When 2H-MoTe2 (P63/mmc) is calculated with vdW-DF2, the cell volume V (6 atoms) is 182.7 Å³. When NbZn$_2$ (I4/mmm) is calculated with rev-vdW-DF2, the cell volume V (Z = 2) is 91.87 Å³. When MgAgAlSe$_3$ (Cc) is calculated with SevenNet-l3i5+D3(BJ) (machine-learned potential), the cell volume V (24 atoms) is 596.5 Å³. When beryllium bromide (Ibam) is calculated with r2SCAN+rVV10, the cell volume V (12 atoms) is 314.2 Å³ and the volume per atom is 26.18 Å³. We ran r²SCAN on HfOsGe (P$\bar{6}$2m) and found that its cell volume V is 146.3 Å³ and its number of formula units Z is 3. When half-Heusler LiCdP (F$\bar{4}$3m) is calculated with r²SCAN, the cell volume V is 226.1 Å³ and the number of formula units Z is 4. We ran r²SCAN on FeTa2O6 (P42/mnm) and found that its cell volume V (Z = 2) is 207.7 Å³. We ran r²SCAN on beryllium (P6$_3$/mmc) and found that its cell volume V (2 atoms) is 15.80 Å³ and its volume per atom is 7.900 Å³. We ran r²SCAN on Fe$_3$Sn (Fm$\bar{3}$m) and found that its cell volume V (Z = 4) is 219.5 Å³. We ran r2SCAN+rVV10 on Ag$_3$Au$_3$Ge$_{10}$P$_{12}$ (R3m) and found that its cell volume V (hexagonal axes, Z = 3) is 1632 Å³. When Cd$_5$SSe$_4$ (Imm2) is calculated with r²SCAN, the cell volume V is 562.2 Å³ and the number of formula units Z is 2. We ran r²SCAN on Cs4SeTe (P4/mmm) and found that its cell volume V is 330.2 Å³ and its number of atoms in the cell is 6. We ran GGA-PBEsol on MgZnAl (Cmcm) and found that its cell volume V is 213.4 Å³ and its number of formula units Z is 4. We ran GGA-PBEsol on HfAg$_4$Zn$_5$ (P4/mmm) and found that its cell volume V (10 atoms) is 155.9 Å³. We ran PET-OMat-S (machine-learned potential) on Ga$_2$AlNP$_2$ (Imm2) and found that its cell volume V (Z = 2) is 205.4 Å³. We ran PET-OMat-S (machine-learned potential) on AgCu$_2$PTe$_4$ (Aem2) and found that its cell volume V is 883.0 Å³ and its number of formula units Z is 4. When rock-salt MgS (Fm-3m) is calculated with r²SCAN, the cell volume V is 140.0 Å³ and the number of formula units Z is 4. When Li2ZrTiPt2Ga2 (R3m) is calculated with r²SCAN, the cell volume V (hexagonal axes) is 358.8 Å³ and the number of formula units Z is 3. When LiAlSn$_2$F$_{12}$ (P$\bar{3}$1c) is calculated with r²SCAN, the cell volume V is 393.9 Å³, the number of atoms in the cell is 32 and the volume per atom is 12.31 Å³. When Co$_3$BeSi$_4$ (R3) is calculated with r²SCAN, the cell volume V (hexagonal axes) is 254.4 Å³ and the number of formula units Z is 3. We ran OFR2 on BaPbSc4O8 (F-43m) and found that its cell volume V is 813.0 Å³ and its number of formula units Z is 4. We ran PET-OMAD-S (machine-learned potential) on ordered Sn$_{0.4}$Ge$_{0.6}$Se$_{0.4}$Te$_{0.6}$ (Cm) and found that its cell volume V is 532.4 Å³, its number of atoms in the cell is 20 and its volume per atom is 26.62 Å³. When Li2PtGa (F-43m) is calculated with LDA, the cell volume V (16 atoms) is 209.6 Å³. We ran GGA-PBEsol on Ca2Rh3Mg (R-3m) and found that its cell volume V (hexagonal axes, Z = 3) is 326.9 Å³. When SnMoS3Se (P3m1) is calculated with PBE+D3(BJ), the cell volume V is 120.6 Å³, the number of formula units Z is 1 and the volume per atom is 20.10 Å³. We ran r²SCAN on full-Heusler Co$_2$TiSi and found that its cell volume V is 186.6 Å³ and its number of atoms in the cell is 16. When Fe$_2$NiSi (I4/mmm) is calculated with r²SCAN, the cell volume V (8 atoms) is 88.88 Å³ and the volume per atom is 11.11 Å³. We ran GGA-PBEsol on Ir7Ge3Si (P-6m2) (remark: doubtful: it relaxed to a cell whose proportions differ from the given one's by over 8%) and found that its cell volume V is 163.5 Å³ and its number of formula units Z is 1. We ran r²SCAN on LaYCu$_2$In$_6$ (Amm2) and found that its cell volume V (Z = 2) is 465.2 Å³. We ran CHGNet 0.3.0 (machine-learned potential) on AuCu3-type MgPd$_3$ and found that its cell volume V is 62.78 Å³ and its number of formula units Z is 1. We ran r²SCAN on Cs$_8$H$_3$S (R$\bar{3}$m) and found that its cell volume V (hexagonal axes) is 2081 Å³ and its number of formula units Z is 3. When delta-AuSn is calculated with GGA-PBE, the cell volume V is 95.57 Å³ and the number of formula units Z is 2.